Formula	Symmetry	Theory	Result
Fe16Ni7ZnO32	P1, triclinic	r²SCAN+U	O 2p electron count per atom (filled states) 5.2; VBM-referenced center of mass of the occupied O 2p partial DOS -3.45 eV
BaF3	R-3m, rhombohedral	r2SCAN	Ba 5p electron count per atom (filled states) 5.9; VBM-referenced center of mass of the occupied Ba 5p partial DOS -8.08 eV; F 2p electron count per atom (filled states) 5.6; VBM-referenced center of mass of the occupied F 2p partial DOS -1.04 eV
N2H10In2B2P4O18	P-1, triclinic	r2SCAN	In 5p electron count per atom (filled states) 0.7; VBM-referenced center of mass of the occupied In 5p partial DOS -4.40 eV; B 2p electron count per atom (filled states) 1.1; VBM-referenced center of mass of the occupied B 2p partial DOS -6.41 eV; P 3p electron count per atom (filled states) 1.1; VBM-referenced center of mass of the occupied P 3p partial DOS -5.01 eV
Ga8Ir3Tm3	Immm, orthorhombic	r2SCAN	Tm 5d electron count per atom (filled states) 2.1; occupied Tm 5d band center relative to the Fermi level -2.90 eV; Ir 5d electron count per atom (filled states) 8.0; occupied Ir 5d band center relative to the Fermi level -2.98 eV; Ga 4s electron count per atom (filled states) 1.0; occupied Ga 4s band center relative to the Fermi level -7.17 eV
ScCr2Ga4	I4/mmm	r2SCAN	Sc 3d electron count per atom (filled states) 1.9; occupied Sc 3d band center relative to the Fermi level -1.91 eV; Cr 3d electron count per atom (filled states) 5.0; occupied Cr 3d band center relative to the Fermi level -2.57 eV; Ga 4s electron count per atom (filled states) 1.0; occupied Ga 4s band center relative to the Fermi level -7.40 eV
C7H3Cl2N	C2/m	r²SCAN+rVV10	Cl 3p electron count per atom (filled states) 5.0; VBM-referenced center of mass of the occupied Cl 3p partial DOS -2.97 eV
ErFe6Ga6	Immm	r2SCAN	Er 5d electron count per atom (filled states) 2.5; occupied Er 5d band center relative to the Fermi level -2.85 eV; Fe 3d electron count per atom (filled states) 6.8; occupied Fe 3d band center relative to the Fermi level -2.48 eV; Ga 4s electron count per atom (filled states) 1.2; occupied Ga 4s band center relative to the Fermi level -6.67 eV
Tl2UF7	C2/c	r²SCAN+U	U 5f electron count per atom (filled states) 2.3; VBM-referenced center of mass of the occupied U 5f partial DOS -2.16 eV; F 2p electron count per atom (filled states) 5.4; VBM-referenced center of mass of the occupied F 2p partial DOS -3.44 eV
LaYO3 (lanthanum yttrium oxide)	C2, monoclinic	r2SCAN	O 2p electron count per atom (filled states) 4.8; VBM-referenced center of mass of the occupied O 2p partial DOS -1.34 eV
Sn3Pd4Sc2	P-3m1, trigonal	r2SCAN	Sn 5p electron count per atom (filled states) 2.9; occupied Sn 5p band center relative to the Fermi level -3.58 eV
Mn5Ru	Cmmm	r2SCAN	Mn 3d electron count per atom (filled states) 5.6; occupied Mn 3d band center relative to the Fermi level -3.37 eV; Ru 4d electron count per atom (filled states) 7.7; occupied Ru 4d band center relative to the Fermi level -2.36 eV
SnCa2SbN	P4/mmm, tetragonal	r2SCAN	Sb 5p electron count per atom (filled states) 4.3; occupied Sb 5p band center relative to the Fermi level -2.72 eV; N 2p electron count per atom (filled states) 4.5; occupied N 2p band center relative to the Fermi level -3.12 eV
Pd2Ni2Ti2HfAs4	Pm, monoclinic	r2SCAN	Pd 4d electron count per atom (filled states) 9.2; occupied Pd 4d band center relative to the Fermi level -3.88 eV; As 4s electron count per atom (filled states) 1.6; occupied As 4s band center relative to the Fermi level -12.28 eV; As 4p electron count per atom (filled states) 3.8; occupied As 4p band center relative to the Fermi level -4.41 eV
Fe12YB6	R-3m, rhombohedral	r2SCAN	Y 4d electron count per atom (filled states) 2.1; occupied Y 4d band center relative to the Fermi level -2.88 eV; Fe 3d electron count per atom (filled states) 6.7; occupied Fe 3d band center relative to the Fermi level -2.91 eV; B 2p electron count per atom (filled states) 2.8; occupied B 2p band center relative to the Fermi level -4.23 eV
Pu2CaBr6	C2/m, monoclinic	r²SCAN+rVV10	Pu 6d electron count per atom (filled states) 1.2; VBM-referenced center of mass of the occupied Pu 6d partial DOS -5.62 eV; Pu 5f electron count per atom (filled states) 5.9; VBM-referenced center of mass of the occupied Pu 5f partial DOS -0.49 eV; Br 4p electron count per atom (filled states) 5.4; VBM-referenced center of mass of the occupied Br 4p partial DOS -5.41 eV
BiSn3Pt4Ca2	P-4m2, tetragonal	r2SCAN	Pt 5d electron count per atom (filled states) 9.2; occupied Pt 5d band center relative to the Fermi level -3.46 eV; Sn 5s electron count per atom (filled states) 1.5; occupied Sn 5s band center relative to the Fermi level -7.85 eV; Sn 5p electron count per atom (filled states) 2.9; occupied Sn 5p band center relative to the Fermi level -3.49 eV